First-principles data

| Formula | Space group | Case | Method | Remark | Result |
|---|---|---|---|---|---|
| La$_3$SnO$_6$ (lanthanum tin oxide) | Cmc2$_1$ | - | r²SCAN | - | electronic density of states at the Fermi level N(E$_F$) 0.078 per eV per atom |
| Re(0001) on ZrO2(210) (polar orthorhombic hafnia structure) | - | - | r2SCAN+rVV10 | - | interfacial spacing d 2.01 Å |
| C$_6$H$_{16}$Cl$_4$CoN$_2$ | C2/c | - | r2SCAN+rVV10 | - | magnetic moment 0.10 Bohr magnetons per atom |
| CuPS$_3$ | R$\bar{3}$ | - | r2SCAN+rVV10 | - | Cu 3d PDOS per atom integrated over occupied states 9.5; occupied Cu 3d band center relative to the Fermi level -2.65 eV; P 3p PDOS per atom integrated over occupied states 3.0; S 3p PDOS per atom integrated over occupied states 4.5; occupied S 3p band center relative to the Fermi level -3.40 eV |
| monoclinic CoIrTe₄ | P2/m, no. 10 | - | r2SCAN+rVV10 | - | V/N 23.5 Å³/atom |
| TiP$_2$ (titanium diphosphide) | P4/nmm | - | r²SCAN | - | lightness (L*) 80; a* (CIELAB colour) -2; yellowness (b*) -1; chroma (C*$_{ab}$) 2 |
| RhTeCl | C2/m | sheet, 2 layers | MACE-MPA-0+D3(BJ) (machine-learned potential) | - | cleaving energy 0.50 J m-2 |
| YSc$_2$InN$_4$ (yttrium scandium indium nitride) | P4mm | (001) in-plane biaxial strain of +0.75% | r²SCAN | - | energy relative to the unstrained structure 1.388 meV/atom; ⟨σ$_∥$⟩ (tension positive) 2.575 GPa |
| La$_2$Pd$_4$AuAs$_3$ (lanthanum palladium gold arsenide) | P$\bar{4}$m2 | - | r²SCAN | - | principal component of the electric field gradient at the lanthanum site -0.39 ×10²¹ V/m²; La quadrupolar coupling magnitude 1.94 MHz; highest NQR transition frequency for La 0.407 MHz |
| MgCN$_2$ (magnesium carbodiimide) | Pnma | - | r²SCAN | - | maximum first-shell N–neighbour separation r$_{max}$ 1.230 Å |
| Sr$_2$MgPtO$_6$ (strontium magnesium platinum oxide) | Fm$\bar{3}$m | - | r²SCAN | - | electronic density of states at the Fermi level N(E$_F$) 0.32 per eV per atom |
| tetragonal YB$_4$(001)/cubic Y$_2$Ti$_2$O$_7$(100) | - | - | r2SCAN+rVV10 with HSE06 band edges | this method failed a lab check: a barrier's change between two metals on one substrate | n-type SBH 0.59 eV; p-type SBH 3.92 eV |
| TaRbSI$_3$Cl | P1 | - | PBEsol | - | average high-frequency dielectric constant 5.438; isotropically averaged refractive index n(λ → ∞) 2.332 |
| ordered K$_{0.4}$Li$_{0.6}$F | Amm2 | - | r2SCAN shifted to the HSE06 gap | - | refractive index for 589 nm light polarised parallel to the a-axis 1.39; refractive index along the b axis at 589 nm 1.38; refractive index n in the crystallographic c direction at λ = 589 nm 1.38 |
| BiSb$_3$Te$_3$S$_3$ | Cm | - | r2SCAN + SOC | The undoped crystal's own electrons and holes change the coefficient by 10 μV/K or more up to 10¹⁸ per cm³ at 300 K, up to 10¹⁹ at 600 K and up to 10¹⁹ at 900 K, and the second set's often at heavier doping and lower temperature too. Those values, of which some even have their sign reversed, hang on the gap, and on giving electrons and holes the same relaxation time. r2SCAN usually makes a gap too narrow. HSE06 gives these bands a gap of 0.27 eV | intrinsic thermopower at 300 K -28 uV/K; intrinsic thermopower at 600 K -23 uV/K; intrinsic thermopower at 900 K -20 uV/K |
| VMn$_2$ intermetallic | I4/mmm | - | MS-B86bl | - | V/N 11.3 Å³/atom |